{"formula": "Co7 Mn1", "sg": "Fm-3m", "xc": "TM", "unit cell volume (32 atoms) [Å³]": 347.4, "volume per atom [Å³]": 10.86}